Computed values

Within r2SCAN, Cu2RhTa (space group I-4m2, tetragonal) (remark: elastically unstable) is found to have a 11 component of the elastic stiffness tensor in Voigt notation of 228 GPa, a 12 component of the elastic stiffness tensor in Voigt notation of 246 GPa, a 13 component of the elastic stiffness tensor in Voigt notation of 178 GPa, a 33 component of the elastic stiffness tensor in Voigt notation of 335 GPa, a 44 component of the elastic stiffness tensor in Voigt notation of 86.3 GPa and a 66 component of the elastic stiffness tensor in Voigt notation of 144 GPa.